Within r2SCAN, the (103) face of BiOSe (I4/mmm) (OSe-terminated, with 2 Bi beneath) is found to have a γ_surf of 0.45 J m⁻².